## Ca2CoF6 (P21/c, #14)
r2SCAN+U results
paramagnetic Curie temperature θp: 0.22 K

## Zr6OsCl15 (Im-3m, #229)
DFT (r2SCAN) results
paramagnetic Curie temperature θp: 30 K

## AgRuCl6 (R-3, #148)
DFT (r2SCAN) results
paramagnetic Curie temperature θp: -96 K

## MnSb4Se7 (Cm, #8)
r2SCAN+rVV10 results
paramagnetic Curie temperature θp: -75 K